First-principles data

Formula, Space group, Functional, Remark, Result
Li5SbS, P4/mmm, r2SCANh, -, net moment 0.00 μB/formula unit
ScIrBa2O6, I4/mmm, r²SCAN, another spin order may be lower, total spin moment 2.0 μB per formula unit